Simulation summary

We ran r²SCAN on LaMg9Ag3 [C2/m] and found that its calculated electronic band gap is 0.00 eV. We ran r²SCAN+rVV10 on Nb2O5(100) [C2/c] covered by Y3Ge4(001) [Cmcm] (remark: this method failed a lab check: work of separation) and found that its ideal work of separation is 1.76 J/m^2. We ran r²SCAN with HSE06 band edges on a vacant oxygen site (VO) in Sc11Nb3O24 [P1] (Wyckoff position 1a (0.31, 0.76, 0.12)) (remark: further charges may be stable) and found that its unpaired-electron count n_unp at a net charge of +2 is 0.00 and its unpaired-electron count n_unp at a net charge of +1 is 1. When MnTe2 [P-3m1] is calculated with r²SCAN+rVV10, the min. optical phonon freq. at Γ (imag. as negative) is 83.07 cm⁻¹. When Ho2CF2 [P-3m1] is calculated with r²SCAN, the Froehlich coupling parameter of the electron polaron is 1.50, the binding energy of the electron polaron is 91 meV, the polaronic electron mass is 0.72 m_0 and the mean LO phonon frequency ωLO is 60 meV. We ran r²SCAN on MgMn4P2 [Cmmm] and found that its average interband ε₂ between 800 and 2500 nm is 27. We ran r²SCAN on Ba3Si2O7 [R-3c] and found that its density is 4.52 g/cm3, its energy above the convex hull of competing phases is 88 meV atom⁻¹ and its cohesive energy is 6.11 eV/atom. We ran LDA (VWN) on La2GaSn2Ge [P-6m2] and found that its calculated electronic band gap is 0.00 eV. We ran r²SCAN on Sr4Ti5Si4O22 (001) [C2/m] (2 O termination above Sr2Si, from the bulk band edges) and found that its surface electron affinity is 3.81 eV. When Y5PtSb2 [Pnma] is calculated with r²SCAN+rVV10, the Y 4d orbital occupancy per atom is 2.1, the Y 4d-band center vs. EF (occupied states) is -2.17 eV, the Pt 5d orbital occupancy per atom is 8.8, the Pt 5d-band center vs. EF (occupied states) is -3.89 eV, the Sb 5s orbital occupancy per atom is 1.5 and the Sb 5s-band center vs. EF (occupied states) is -9.95 eV. We ran r²SCAN on glassy (HfO2)0.689(SiO2)0.219(La2O3)0.093 (remark: a learned potential made the glass) and found that its static dielectric constant ε0 is 16.833. When Ba vacancy in Ba5Ta4O15 [P-3m1] (site 1a at 0 0 0) is calculated with r²SCAN with HSE06 band edges, the (1-/2-) charge transition level above the VBM is 0.98 eV and the (1-/2-) charge transition level below the CBM is 3.54 eV.